## MgZnO2 (space group P3m1)
MACE-MPA-0+D3(BJ) (machine-learned potential) results
unit cell volume: 47.92 Å³
number of formula units Z: 1

## AgCuAsO4 (space group I-4)
HSE06 results
remark: doubtful: it relaxed to a cell whose proportions differ from the given one's by over 8%
unit cell volume: 202.7 Å³
number of atoms in the cell: 14

## MgScZnPt (space group P4mm)
PET-MAD-S 1.6 (machine-learned potential) results
unit cell volume (Z = 1): 69.57 Å³

## Sr2CaMgSi2 (space group P2_1/m)
r²SCAN results
unit cell volume (12 atoms): 334.2 Å³
volume per atom: 27.85 Å³

## Lu2S2BrI (space group Pmm2)
PET-OMat-S+D3(BJ) (machine-learned potential) results
unit cell volume: 174.7 Å³
number of formula units Z: 1
volume per atom: 29.12 Å³

## K2CrS2 (space group Ibam)
r2SCAN+rVV10 results
unit cell volume (Z = 4): 522.2 Å³

## NbRu2Zn (space group Fm-3m)
PBEsol results
unit cell volume: 228.3 Å³
number of atoms in the cell: 16
volume per atom: 14.27 Å³

## Na2TiWO6 (space group P4/mmm)
r²SCAN results
unit cell volume (10 atoms): 115.8 Å³

## AlGaN2 (space group P4/mmm)
PBE results
unit cell volume: 36.63 Å³
number of formula units Z: 1

## PdPt2Zn (space group Cmmm)
r²SCAN results
unit cell volume (8 atoms): 117.3 Å³

## LuHfNbO6 (space group P312)
r²SCAN results
unit cell volume (9 atoms): 110.2 Å³
volume per atom: 12.25 Å³

## CoAuC2 (space group Amm2)
PBE results
unit cell volume: 109.7 Å³
number of atoms in the cell: 8
volume per atom: 13.72 Å³

## GaBP2 (space group P-4m2)
r²SCAN results
unit cell volume (8 atoms): 126.7 Å³
volume per atom: 15.84 Å³

## CsSrCl3 (space group Cm)
optB88-vdW results
remark: doubtful
unit cell volume (Z = 2): 361.1 Å³
volume per atom: 36.11 Å³

## Ba6ZrO8 (space group Fm-3m)
HSE06 results
unit cell volume: 1241 Å³
number of formula units Z: 4
volume per atom: 20.69 Å³

## LaMgNiN2 (space group Pmmn)
r²SCAN results
unit cell volume (Z = 2): 160.2 Å³